Simulation summary

formula & symmetry & case & functional & site-to-site spread in Ni 2p3/2 binding energy (max − min) [eV] \\
\hline
lithium nickel nitride LiNiN & P-6m2 & element: Ni & r²SCAN, with a core hole & 0.00 \\